crystal; symmetry; method; remark; formation energy from the elements [eV atom⁻¹]
Re3CN; #164; r²SCAN; -; 0.0
Y3InN4; #65; r²SCAN; -; -1.4
Al2GeSe; I-42d; HSE06+D3; -; -0.4
Ti2TaCd; #225; LAK; -; 0.2
K3InF6; #87; PBEsol+D3(BJ); -; -2.8
HfNbSi; #129; r²SCAN; -; -0.7
KAgMnCl6; P312; r²SCAN; -; -1.3
Ti5Se6Te4; #164; r²SCAN; doubtful: it includes the strain energy of another functional's geometry; -1.1
MgSnMoO6; #102; r²SCAN; -; -2.2
BaIr; #166; r²SCAN+rVV10; -; -0.2
Co2CrSe4; #111; rVV10; -; -0.2
Pb4Si3C; #156; LDA; doubtful: it includes the strain energy of another functional's geometry; 0.8